Calculated properties

Calculations on MgSO₄ (Pmn2₁) with r²SCAN shifted to the HSE06 gap yield an onset of direct absorption at 1 per μm of 9.16 eV, a calculated onset above band gap of 1.34 eV, an onset of direct absorption at 10 per μm of 9.94 eV, a direct absorption at 589 nm of 0.00 per μm and an efficiency of an ideal solar cell 0.5 μm thick by direct absorption of 0.0 %.

Calculations on SnCu₂Sb (Amm2) with PET-OMat-S (machine-learned potential) yield a formation energy of 0.06 eV per atom.

With PET-OMat-S (machine-learned potential), we obtain for Rh₂Ca₂SiGeN₂ (P2₁/m) ((2,2) superlattice) a shear modulus (Hill average) of 48.51 GPa, a Young's modulus (Hill average) of 126.9 GPa, a Poisson's ratio (Hill average) of 0.308, a longitudinal speed of sound in a polycrystal of 5.782 km/s, a transverse speed of sound in a polycrystal of 3.044 km/s and an elastic Debye temperature of 398.5 K.

Calculations on Ni₂Co₂Ru (C2/m) with vdW-DF2 yield a density of states within about 0.2 eV of the Fermi level of 1.591 states/eV per atom, a spin polarisation near the Fermi level of -26.15 % and a largest spin moment on one atom of 1.618 μB.